Simulation summary

Calculations on ruthenium monosilicide (RuSi) (Pnma, #62) with r2SCAN-L yield a cell volume (8 atoms) of 109.0 Å³.
Calculations on HfTaTi₂N₂ (Pm, #6) with r2SCAN meta-GGA yield a cell volume of 79.50 Å³ and a number of formula units Z of 1.
With DFT (PBEsol), we obtain for PbLaAlS4 (P21/m) a cell volume (14 atoms) of 327.7 Å³.
With DFT (PBEsol), we obtain for PbSnHfNbO₆ (F4̄3m, #216) a cell volume (Z = 4) of 537.9 Å³.
With r2SCAN+rVV10, we obtain for Ruddlesden-Popper Ba2SnO4 (I4/mmm) a cell volume of 227.5 Å³ and a number of atoms in the cell of 14.
With r2SCAN meta-GGA, we obtain for LaCu₂O₄ (C2/c, #15) a cell volume of 336.6 Å³ and a number of atoms in the cell of 28.
Calculations on zinc-blende cadmium(II) telluride (F4̄3m, #216) with vdW-DF-cx yield a cell volume (Z = 4) of 276.3 Å³.
With SevenNet-0+D3(BJ) (machine-learned potential), we obtain for SnSiO₄ (P6̄m2, #187) a cell volume of 272.4 Å³, a number of formula units Z of 2 and a volume per atom of 22.70 Å³.